Cs6SrBr8 in R-3
functional: r2SCAN+rVV10
mean electron effective mass: 0.42 m_e

Ca7Ag(O2)8 in P1
functional: r2SCAN0
formation energy: -1.81 eV/atom

K2TeAt6 in I4/m
functional: r²SCAN
volume: 46.4 Å³/atom

Mg2In2SeS4 in P-3m1
functional: r2SCAN+rVV10 and r2SCAN
electron Frohlich coupling: 0.877
electron polaron binding: 27 meV
electron polaron mass: 0.23 m_e
mean longitudinal polar phonon: 30 meV

CuCrTiS4 in P2
functional: r²SCAN
electron mass (along b): 0.97 m_e
electron mass (at 2° from c): 3.3 m_e
electron mass (at 2° from the normal to the bc plane): 12 m_e

Ag2CuSbSe4 in I-42m
functional: r²SCAN
volume: 25.8 Å³/atom

trigonal SrMg2Sb2(10-11) deposited on monoclinic CaTiSiO5(100)
functional: r2SCAN+rVV10 with HSE06 band edges
valence offset (film less substrate): 4.37 eV
conduction offset (film less substrate): 0.929 eV

4H(a)-TaSe2
functional: r2SCAN+rVV10
magnetisation: 0.14 T
spin polarisation at Fermi level: -38 %

MgSnO3 in Pnma
functional: PET-MAD-S 1.6 (machine-learned potential)
volume: 11.0 Å³/atom

SnGa4S7 in Pc
functional: PBEsol
mean electron effective mass: 0.36 m_e

TaW2Co in Fm-3m
functional: r²SCAN
remark: not the ground state
density of states within about 0.2 eV of the Fermi level: 0.543 states/eV per atom
mean Fermi velocity: 2.831 10⁵ m/s
spin polarisation near the Fermi level: 34.06 %
largest spin moment on one atom: 1.698 μB

HoD3-type TbH3
functional: r²SCAN
electrons per atom (filled shells, Tb 5d): 2.0
band centre from the Fermi level (filled shells, Tb 5d): -3.73 eV
electrons per atom (filled shells, H 1s): 1.2
band centre from the Fermi level (filled shells, H 1s): -3.97 eV

Tutton salt Cs2Zn(SO4)2·6H2O
functional: r²SCAN
elastic constant (C44): 8.5 GPa
elastic constant (C55): 14.1 GPa
elastic constant (C66): 5.4 GPa
elastic constant (C15): -6.6 GPa
elastic constant (C25): 0.6 GPa
elastic constant (C35): -4.2 GPa

Cs2NaEuF6 in Fm-3m
functional: r²SCAN
field gradient Vzz (Cs): -0.157 ×10²¹ V/m²
field gradient's asymmetry (Cs): 0.00
quadrupole coupling size (Cs): 0.013 MHz
highest NQR line (Cs): 0.003 MHz
field gradient Vzz (Na): -0.039 ×10²¹ V/m²
field gradient's asymmetry (Na): 0.00

NiAs-type ScTe, uniaxial strain ε = -0.8% along [11-20]
functional: r²SCAN
calculated band gap: 0.00 eV

film of rhombohedral NaTmS2(0001) on monoclinic In6S7(101)
functional: r2SCAN+rVV10
work of separation: 0.60 J/m²
shortest distance across: 2.47 Å
interface dipole: -1.97 eV

K2Na2F5 in C2/m
functional: r²SCAN
other spins edge below the valence band top: 0.03 eV
other spins edge above the conduction band bottom: 5.75 eV

LaRhPdIn in P-6m2
functional: r²SCAN
colour CIELAB (L*): 76
colour CIELAB (a*): 1
colour CIELAB (b*): -1
colour CIELAB (C*): 2

PdNpI6 in C2/m
functional: r2SCAN+rVV10
mean Bader charge (Pd): 0.22 e
mean Bader charge (Np): 1.86 e
mean Bader charge (I): -0.35 e

CeCu2Zn3 in P6/mmm
functional: r²SCAN
plasma frequency: 4.21 eV
rms Fermi velocity: 4.30 ×10⁵ m/s
resistivity times mean free path: 13.2 ×10⁻¹⁶ Ω m²
lowest plasma frequency: 4.05 eV
highest plasma frequency: 4.53 eV
resistivity times mean free path along best axis: 12.2 ×10⁻¹⁶ Ω m²

Ca5AuGa2 in I4/mcm
functional: r²SCAN
interband ε2 (0.5 eV): 69
interband ε2 (0.75 eV): 39
interband ε2 (1 eV): 29
interband ε2 (1.25 eV): 20
interband ε2 (1.5 eV): 21
interband ε2 (2 eV): 14

ScCuGe in P-62m, spin-orbit: if heavy
functional: r2SCAN with the coupling to phonons
Sommerfeld coefficient γ in r2SCAN, with any correction for spin-orbit coupling: 1.16 mJ/(mol K²)

Cs8RbAuO in Cmcm
functional: r²SCAN
remark: the magnetic order is undecided
largest atomic moment: 0.04 μB
magnetisation: 0.01 T
size of the spin polarisation at Fermi level: 6 %

CuAlGeS4 in I-4, F atom occupying a S lattice site (FS), under the most favorable growth conditions for the defect
functional: r2SCAN with HSE06 band edges
formation energy with Fermi level at valence band top (charge +1): 0.71 eV
formation energy with Fermi level at valence band top (charge 0): 1.89 eV
formation energy with Fermi level at valence band top (charge -1): 3.45 eV

ZrSi2O6 in C2/c, Zr antisite on the Si site (ZrSi)
functional: r2SCAN with HSE06 band edges
unpaired electrons (charge +3): 1
unpaired electrons (charge +2): 0.00
unpaired electrons (charge +1): 1
unpaired electrons (charge 0): 0.00
unpaired electrons (charge -1): 1

Li2PbGeSe4 in Cm
functional: r²SCAN
mean Bader basin volume (Li): 4.0 Å³
mean Bader basin volume (Pb): 27.2 Å³
mean Bader basin volume (Ge): 14.9 Å³
mean Bader basin volume (Se): 36.2 Å³

Zn2Sn2SbAs3 in C2, at 300 K
functional: r2SCAN+rVV10
lattice thermal conductivity: 13 W/(m K)
isotopically pure lattice thermal conductivity: 13 W/(m K)
lattice thermal conductivity in 100 nm grains: 5.2 W/(m K)
lattice thermal diffusivity: 8.7 mm²/s
isochoric heat capacity: 1.49 MJ/(m³ K)
heat capacity weighted anharmonic linewidth percent of frequency: 1.0

Ta2Nb3Mo2 in C2/m
functional: r²SCAN
width of hyperbolic range: 0.00 eV
mean interband ε2 from 800 to 2500 nm: 46

amorphous Nb30Cu20Ni20Ti15Zr15
functional: r²SCAN
remark: a learned potential made the glass; not converged
thermopower at 300 K: 3.3 μV/K

TiTa2C3 in Immm
functional: r²SCAN
formation energy: -0.84 eV/atom

CaAl2GeO6 in C2/c
functional: r2SCAN shifted to the HSE06 gap
refractive index at long wavelengths: 1.67
electronic permittivity: 2.80
refractive index at 589 nm: 1.69
birefringence at long wavelengths: 0.065
birefringence at 589 nm: 0.066
Abbe number: 57

ZrSn2S5Se in Cm
functional: LDA
volume: 22.2 Å³/atom